PBEsol predicts that Sc2MnCo3 (P-3m1) has a unit cell volume of 79.83 Å³, a number of atoms in the cell of 6 and a volume per atom of 13.30 Å³. r2SCAN-L predicts that ScHf3Zr2 (P-62m) has a unit cell volume (Z = 1) of 137.3 Å³. HSE06 predicts that LaScPt2Zn (I-4m2) has a cell volume V of 209.6 Å³, a number of formula units Z of 2 and a volume per atom of 20.96 Å³. MACE-MPA-0 (machine-learned potential) predicts that VSi3C4 (P3m1) has a cell volume of 86.91 Å³ and a number of atoms in the cell of 8. LDA gives LiCdInTe2Se (P1) a cell volume of 177.5 Å³ and a number of atoms in the cell of 6. MS-B86bl gives SiGe (P-6m2) a cell volume V (8 atoms) of 172.1 Å³. r2SCAN predicts that LaY2ZrO (P4/mmm) has a unit-cell volume of 118.8 Å³ and a number of atoms in the cell of 5. rVV10 gives SnGeSSe (Pmn21) a unit cell volume of 203.9 Å³ and a number of formula units Z of 2. r2SCAN+rVV10 gives LiIrCl6 (C2) a unit-cell volume (Z = 2) of 353.3 Å³. PBE predicts that TiNbAlC (P-6m2) has a conventional cell volume (8 atoms) of 114.0 Å³ and a volume per atom of 14.24 Å³. r2SCAN+U gives AcMoO3 (Pnma) a volume of the unit cell (Z = 4) of 281.4 Å³. HSE06 predicts that LaB3O6 (Cc) has a unit cell volume of 347.2 Å³ and a number of formula units Z of 4. r2SCAN predicts that InGa4Sb5 (Imm2) has a unit cell volume of 601.0 Å³ and a number of formula units Z of 2. r2SCAN predicts that Ti5NbSb2 (P-4m2) has a cell volume V of 143.5 Å³, a number of formula units Z of 1 and a volume per atom of 17.94 Å³. optPBE-vdW gives TlGeP (P3m1) a cell volume V of 164.9 Å³, a number of atoms in the cell of 6 and a volume per atom of 27.48 Å³. GFN1-xTB (tight binding) gives In5BN6 (Cm) a volume of the unit cell (Z = 2) of 360.7 Å³. PET-OMAD-S (machine-learned potential) gives Sn3HfO8 (Cmmm) a conventional cell volume of 293.9 Å³ and a number of formula units Z of 2. PBEsol gives diamond-cubic Ge (Fd-3m) a conventional cell volume (8 atoms) of 182.8 Å³. SCAN gives B2 ScAg (Pm-3m) a volume of the conventional unit cell (2 atoms) of 39.08 Å³. r2SCAN gives anti-Ruddlesden–Popper Ba4As2O (I4/mmm) a cell volume (Z = 2) of 462.1 Å³. r2SCAN predicts that RhPt (Pmmn) has a cell volume V (4 atoms) of 58.04 Å³. r2SCAN gives B2 MgLa (Pm-3m) a volume of the unit cell of 63.15 Å³ and a number of formula units Z of 1. PET-OMat-S (machine-learned potential) predicts that Co2SnWO7 (Cm) has a volume of the unit cell (Z = 2) of 313.8 Å³ and a volume per atom of 14.27 Å³. rVV10 predicts that BaSrTl4S4 (P2/m) has a unit cell volume of 309.3 Å³, a number of formula units Z of 1 and a volume per atom of 30.93 Å³.